formula; space group; theory; Poisson's ratio (Hill average); longitudinal speed of sound in a polycrystal [km/s]; transverse speed of sound in a polycrystal [km/s]; elastic Debye temperature [K]
CuPF6; Fm-3m; optB88-vdW; 0.419; 4.196; 1.570; 217.4